DFT results

IrTi (space group Pmma) by PBEsol -> unit cell volume 174.9 Å³, number of atoms in the cell 12
ThCr2Si2-type As2BaRu2 (space group I4/mmm) by r2SCAN -> conventional cell volume 215.0 Å³, number of atoms in the cell 10
baddeleyite (zirconium oxide) by r2SCAN -> volume of the conventional unit cell 141.7 Å³, number of atoms in the cell 12
AgAl4Ge3Sr2 (space group P-4m2) by r2SCAN -> cell volume (10 atoms) 216.3 Å³
InN5Sc4 (space group Immm) by PET-MAD-S 1.6 (machine-learned potential) -> volume of the conventional unit cell 231.0 Å³, number of formula units Z 2
CaN2Zr (space group R-3m) by r2SCAN -> volume of the unit cell (hexagonal axes, Z = 3) 159.2 Å³
Ag2SbGaTe4 (space group Aem2) by r2SCAN -> volume of the unit cell 1088 Å³, number of atoms in the cell 32, volume per atom 33.99 Å³
Au2CdEu2 (space group Immm) by r2SCAN -> unit cell volume (10 atoms) 258.9 Å³